With r2SCAN, we obtain for tetragonal BaAg₂O₂ (barium silver oxide) [I4₁/amd, #141] a crystal density of 6.90 g/cm3, an energy relative to the most stable decomposition products of 17 meV per atom and a cohesive energy per atom of 3.97 eV per atom. In the lab, Mo (bcc, Im-3m) shows a density of 10300 kg/m³. Calculations on hcp Mo with PBEsol yield a crystal density of 10.19 g/cm3, a mean distance to the closest neighbouring atom of 2.733 angstrom, a lattice parameter a of 2.733 angstrom, a c-axis length of 4.833 angstrom and a min. NN distance for Mo of 2.733 angstrom. Calculations on trigonal Li₃In₂AlSn₃ intermetallic [P3m1, #156] with r2SCAN yield a crystal density of 4.85 g/cm3, an energy relative to the most stable decomposition products of 7 meV per atom and a cohesive energy per atom of 2.82 eV per atom. Calculations on hexagonal AgNb₃S₆ (silver niobium sulfide) [P-62m, #189] with vdW-DF3-opt2 yield a crystal density of 4.76 g/cm3, an energy relative to the most stable decomposition products of 34 meV per atom and a Fermi-level density of states of 0.60 per eV per atom. Calculations on monoclinic Ag₃VO₄ (silver vanadium oxide) [C2/c, #15] with r2SCAN yield a crystal density of 6.20 g/cm3, an energy relative to the most stable decomposition products of 39 meV per atom and a cohesive energy per atom of 4.31 eV per atom. Experiment gives PbCu6O8 (Fm-3m) a density of 6.1 g/cm³ (murdochite, calculated from unit cell, X-ray). With r2SCAN, we obtain for murdochite (PbCu₆O₈) a crystal density of 6.04 g/cm3, an energy relative to the most stable decomposition products of 4 meV per atom and a cohesive energy per atom of 4.06 eV per atom. In experiments on Li2MoO4 (R-3), the density is 3.03 g/cm³ (single crystal). With r2SCAN, we obtain for triclinic Li₂MoO₄ (lithium molybdenum oxide) [P-1, #2] a crystal density of 3.08 g/cm3, an energy relative to the most stable decomposition products of 21 meV per atom and a cohesive energy per atom of 5.18 eV per atom. With r2SCAN+U, we obtain for monoclinic Na₂CrCl₄ (sodium chromium chloride) [P2₁/c, #14] a crystal density of 2.52 g/cm3 and an energy relative to the most stable decomposition products of 4 meV per atom. Experiment gives USb2 (P4/nmm) a density of 10.04 g/cm³ (tetragonal). With r2SCAN+rVV10, we obtain for tetragonal USb₂ (uranium antimonide) [P4/nmm, #129] a crystal density of 9.71 g/cm3, an energy relative to the most stable decomposition products of -65 meV per atom, a cohesive energy per atom of 4.39 eV per atom and a Fermi-level density of states of 0.57 per eV per atom. With r2SCAN+rVV10, we obtain for rhombohedral RbZn₂(BO₃)F₂ [R32, #155] a crystal density of 4.47 g/cm3, an energy relative to the most stable decomposition products of 58 meV per atom and a cohesive energy per atom of 4.69 eV per atom. With r2SCAN+U, we obtain for Cs2Ta2VO8 [P4bm] a crystal density of 6.64 g/cm3 and an energy relative to the most stable decomposition products of 193 meV per atom. Calculations on rhombohedral Mn₂TaMoO₆ (manganese tantalum molybdenum oxide) [R3, #146] with r2SCAN+U yield a crystal density of 6.76 g/cm3 and an energy relative to the most stable decomposition products of 15 meV per atom. Calculations on Li2OsZn3 [P-3m1] with r2SCAN yield a crystal density of 8.16 g/cm3, a cohesive energy per atom of 2.70 eV per atom and a Fermi-level density of states of 0.27 per eV per atom. With r2SCAN+rVV10, we obtain for tetragonal SmBi₂O₄I [P4/mmm, #123] a crystal density of 8.43 g/cm3 and an energy relative to the most stable decomposition products of -88 meV per atom. With r2SCAN, we obtain for Ni6Be3Si [P4/mmm] a crystal density of 7.22 g/cm3, an energy relative to the most stable decomposition products of 15 meV per atom, a cohesive energy per atom of 4.84 eV per atom and a Fermi-level density of states of 0.28 per eV per atom. With r2SCAN+rVV10, we obtain for monoclinic Sr₂Bi₂O₂Se₃ [C2/m, #12] a crystal density of 6.56 g/cm3, an energy relative to the most stable decomposition products of -42 meV per atom and a cohesive energy per atom of 4.25 eV per atom.